Simulation summary

Within DFT-PBEsol, Na3In3SeS5 [P31m, trigonal] (at a pressure of 1 GPa) is found to have a min. optical phonon freq. at Γ (imag. as negative) of 82.06 cm⁻¹.

Within PBEsol+D4+SOC, Mg2Al2S2Se3 [P-3m1, trigonal] (uniaxially strained by -4.5% along [1-100]) is found to have a min. optical phonon freq. at Γ (imag. as negative) of 35.22 cm⁻¹.

Within DFT-PBEsol, CoPt4Ni [P4/mmm] (+2.25% uniaxial strain along [100], other dimensions held) is found to have a min. optical phonon freq. at Γ (imag. as negative) of 64.32 cm⁻¹.

Within DFT-r2SCAN, AcBr2I [Cmcm, orthorhombic] (uniaxially strained by +2% along [010]) is found to have a min. optical phonon freq. at Γ (imag. as negative) of 39.74 cm⁻¹, an average high-frequency dielectric constant of 4.218 and a directionally averaged long-wavelength refractive index of 2.054.

In2Se5S [P1, triclinic] was studied in DFT (LDA), where its min. optical phonon freq. at Γ (imag. as negative) equals 33.36 cm⁻¹.

Within DFT-r2SCAN, Y3CuSnS7 [P63, hexagonal] is found to have a min. optical phonon freq. at Γ (imag. as negative) of 46.17 cm⁻¹.

open-framework elemental silicon (Si24) (uniaxially strained by -0.8% along [010]) was studied in DFT-r2SCAN, where its min. optical phonon freq. at Γ (imag. as negative) equals 58.32 cm⁻¹.

SrCaAuP [F-43m, cubic] was studied in DFT-PBEsol, where its min. optical phonon freq. at Γ (imag. as negative) equals 78.58 cm⁻¹ and its birefringence (ne − no) equals 0.000.